Calculated properties

Crystal	Space group	Method	Cell volume [Å³]	Number of atoms in the cell
Rb2LiLuF6	Fm-3m	r²SCAN	606.8	40
cubic MnNaTe2	Fd-3m, no. 227	r²SCAN	1715	64